DFT results

Crystal  Space group  Method  Conventional cell volume [Å³]  Number of formula units Z
orthorhombic TiNbGe4  F222, #22  PET-OMAD-S (machine-learned potential)  376.6  4